DFT results

With DFT (r2SCAN), we obtain for Pd4Ag3YO12 [Im-3] a field gradient Vzz (Ag) of -5.56 ×10²¹ V/m², a field gradient's asymmetry (Ag) of 0.23, a field gradient Vzz (Y) of 0.00 ×10²¹ V/m², a field gradient Vzz (O) of -13.9 ×10²¹ V/m², a field gradient's asymmetry (O) of 0.47 and a quadrupole coupling size (O) of 8.58 MHz.
With DFT (r2SCAN), we obtain for Fe9W2Zr [R-3m] a field gradient Vzz (Zr) of 7.21 ×10²¹ V/m², a field gradient's asymmetry (Zr) of 0.00, a quadrupole coupling size (Zr) of 30.7 MHz, a highest NQR line (Zr) of 9.20 MHz, a field gradient Vzz (W) of 10.6 ×10²¹ V/m² and a field gradient's asymmetry (W) of 0.00.
With r²SCAN+rVV10, we obtain for YKCl4 [P2/c] a field gradient Vzz (K) of -0.80 ×10²¹ V/m², a field gradient's asymmetry (K) of 0.89, a quadrupole coupling size (K) of 1.17 MHz, a highest NQR line (K) of 0.659 MHz, a field gradient Vzz (Y) of 4.56 ×10²¹ V/m² and a field gradient's asymmetry (Y) of 0.79.
Calculations on SnFeNiO4 [Imma] with r²SCAN+U yield a field gradient Vzz (Ni) of 1.70 ×10²¹ V/m², a field gradient's asymmetry (Ni) of 0.12, a quadrupole coupling size (Ni) of 6.67 MHz, a highest NQR line (Ni) of 3.34 MHz, a field gradient Vzz (Fe) of 15.2 ×10²¹ V/m² and a field gradient's asymmetry (Fe) of 0.83.
With DFT (r2SCAN), we obtain for Pt7YSb2P2 [I4/mmm] a field gradient Vzz (Y) of -1.12 ×10²¹ V/m², a field gradient's asymmetry (Y) of 0.00, a field gradient Vzz (Sb) of -15.4 ×10²¹ V/m², a field gradient's asymmetry (Sb) of 0.00, a quadrupole coupling size (Sb) of 203 MHz and a highest NQR line (Sb) of 60.8 MHz.
Calculations on Sc2BaTe4 [Cmcm] with r²SCAN+rVV10 yield a field gradient Vzz (Ba) of 6.15 ×10²¹ V/m², a field gradient's asymmetry (Ba) of 0.06, a quadrupole coupling size (Ba) of 35.1 MHz, a highest NQR line (Ba) of 17.6 MHz, a field gradient Vzz (Sc) of -2.52 ×10²¹ V/m² and a field gradient's asymmetry (Sc) of 0.25.
With DFT (r2SCAN), we obtain for Ga4Pt3RuY2 [P-4m2] a field gradient Vzz (Y) of 1.43 ×10²¹ V/m², a field gradient's asymmetry (Y) of 0.76, a field gradient Vzz (Ru) of 6.62 ×10²¹ V/m², a field gradient's asymmetry (Ru) of 0.00, a quadrupole coupling size (Ru) of 73.6 MHz and a highest NQR line (Ru) of 22.1 MHz.
Calculations on Mg2CuGa [Cmcm] with DFT (r2SCAN) yield a field gradient Vzz (Mg) of -0.74 ×10²¹ V/m², a field gradient's asymmetry (Mg) of 0.71, a quadrupole coupling size (Mg) of 3.54 MHz, a highest NQR line (Mg) of 0.983 MHz, a field gradient Vzz (Cu) of 4.01 ×10²¹ V/m² and a field gradient's asymmetry (Cu) of 0.69.
Calculations on (C6H8N4)Cl2 [C2/m] with r²SCAN+rVV10 yield a field gradient Vzz (N) of -3.52 ×10²¹ V/m², a field gradient's asymmetry (N) of 0.99, a quadrupole coupling size (N) of 1.74 MHz, a highest NQR line (N) of 1.73 MHz, a field gradient Vzz (Cl) of -3.54 ×10²¹ V/m² and a field gradient's asymmetry (Cl) of 0.52.
With DFT (r2SCAN), we obtain for Sc4Ni3Zn [P4/mmm] a field gradient Vzz (Sc) of 0.29 ×10²¹ V/m², a field gradient's asymmetry (Sc) of 0.13, a quadrupole coupling size (Sc) of 1.56 MHz and a highest NQR line (Sc) of 0.333 MHz.
With DFT (r2SCAN), we obtain for Pd12Pt3In [P4/mmm] a field gradient Vzz (In) of -1.06 ×10²¹ V/m², a field gradient's asymmetry (In) of 0.00, a quadrupole coupling size (In) of 19.8 MHz and a highest NQR line (In) of 3.30 MHz.
With r²SCAN+rVV10, we obtain for VAgRbTe3 [P21/m] a field gradient Vzz (Rb) of -2.07 ×10²¹ V/m², a field gradient's asymmetry (Rb) of 0.60, a quadrupole coupling size (Rb) of 6.68 MHz, a highest NQR line (Rb) of 3.53 MHz, a field gradient Vzz (Ag) of -1.57 ×10²¹ V/m² and a field gradient's asymmetry (Ag) of 0.63.
With r²SCAN+U, we obtain for Fe2HPO3F2 [Pnma] a field gradient Vzz (Fe) of 20.0 ×10²¹ V/m², a field gradient's asymmetry (Fe) of 0.28, a field gradient Vzz (H) of 1.76 ×10²¹ V/m², a field gradient's asymmetry (H) of 0.01, a quadrupole coupling size (H) of 0.122 MHz and a highest NQR line (H) of 0.092 MHz.
Calculations on Zr12In3Sb [Pmmm] with DFT (r2SCAN) yield a field gradient Vzz (Sb) of 0.86 ×10²¹ V/m², a field gradient's asymmetry (Sb) of 0.45, a quadrupole coupling size (Sb) of 11.3 MHz and a highest NQR line (Sb) of 3.26 MHz.
With DFT (r2SCAN), we obtain for Ga2PdCa8 [C2/m] a field gradient Vzz (Pd) of -3.33 ×10²¹ V/m², a field gradient's asymmetry (Pd) of 0.04, a quadrupole coupling size (Pd) of 53.2 MHz, a highest NQR line (Pd) of 16.0 MHz, a field gradient Vzz (Ga) of -4.91 ×10²¹ V/m² and a field gradient's asymmetry (Ga) of 0.49.
With DFT (r2SCAN), we obtain for Sc2RhIrIn4 [Amm2] a field gradient Vzz (Rh) of -6.36 ×10²¹ V/m² and a field gradient's asymmetry (Rh) of 0.58.
Calculations on In4Zn3MgSr2 [P-4m2] with DFT (r2SCAN) yield a field gradient Vzz (Sr) of 2.57 ×10²¹ V/m², a field gradient's asymmetry (Sr) of 0.42, a quadrupole coupling size (Sr) of 19.0 MHz, a highest NQR line (Sr) of 3.12 MHz, a field gradient Vzz (Mg) of -0.73 ×10²¹ V/m² and a field gradient's asymmetry (Mg) of 0.00.
Calculations on RhLiO2 [Fd-3m] with DFT (r2SCAN) yield a field gradient Vzz (Li) of -0.046 ×10²¹ V/m², a field gradient's asymmetry (Li) of 0.00, a quadrupole coupling size (Li) of 0.045 MHz, a highest NQR line (Li) of 0.022 MHz, a field gradient Vzz (Rh) of -2.71 ×10²¹ V/m² and a field gradient's asymmetry (Rh) of 0.00.
With r²SCAN+rVV10, we obtain for TiTl3Sb3S8 [R-3m] a field gradient Vzz (Sb) of -1.96 ×10²¹ V/m², a field gradient's asymmetry (Sb) of 0.70, a quadrupole coupling size (Sb) of 25.7 MHz and a highest NQR line (Sb) of 7.16 MHz.
Calculations on GaYTe2 [R-3m] with r²SCAN+rVV10 yield a field gradient Vzz (Y) of -0.84 ×10²¹ V/m², a field gradient's asymmetry (Y) of 0.00, a field gradient Vzz (Ga) of 0.43 ×10²¹ V/m², a field gradient's asymmetry (Ga) of 0.00, a quadrupole coupling size (Ga) of 1.77 MHz and a highest NQR line (Ga) of 0.886 MHz.
Calculations on Sc3SI4Br3 [P3m1] with r²SCAN+rVV10 yield a field gradient Vzz (Sc) of -0.61 ×10²¹ V/m², a field gradient's asymmetry (Sc) of 0.08, a quadrupole coupling size (Sc) of 3.26 MHz, a highest NQR line (Sc) of 0.699 MHz, a field gradient Vzz (S) of -0.50 ×10²¹ V/m² and a field gradient's asymmetry (S) of 0.00.
With DFT (r2SCAN), we obtain for Au2PdNi [P4/mmm] a field gradient Vzz (Ni) of -7.54 ×10²¹ V/m², a field gradient's asymmetry (Ni) of 0.07, a quadrupole coupling size (Ni) of 29.5 MHz, a highest NQR line (Ni) of 14.8 MHz and a field gradient Vzz (Pd) of -0.35 ×10²¹ V/m².
With DFT (r2SCAN), we obtain for AlAu3Ba4 [Pmm2] a field gradient Vzz (Al) of 2.11 ×10²¹ V/m², a field gradient's asymmetry (Al) of 0.83, a quadrupole coupling size (Al) of 7.49 MHz and a highest NQR line (Al) of 2.04 MHz.
With r²SCAN+rVV10, we obtain for C7H8O3S [P212121] a field gradient Vzz (S) of 16.7 ×10²¹ V/m², a field gradient's asymmetry (S) of 0.72, a quadrupole coupling size (S) of 28.0 MHz and a highest NQR line (S) of 15.2 MHz.